DFT results

formula & space group & theory & result \\
\hline
Mg2TeSe & I-42d & r2SCAN+rVV10 & unit cell volume 471.8 Å³; number of formula units Z 4 \\
rhombohedral Au$_{3}$InO$_{2}$ & R$\bar{3}$m & PBE+D3(BJ) & unit cell volume (hexagonal axes) 351.4 Å³; number of atoms in the cell 18 \\
Gd & R-3m & r2SCAN meta-GGA & unit cell volume (hexagonal axes, 9 atoms) 308.7 Å³; volume per atom 34.30 Å³ \\
tetragonal C$_{5}$HfTa$_{3}$W & I4mm & DFT (PBEsol) & unit cell volume (Z = 2) 220.2 Å³ \\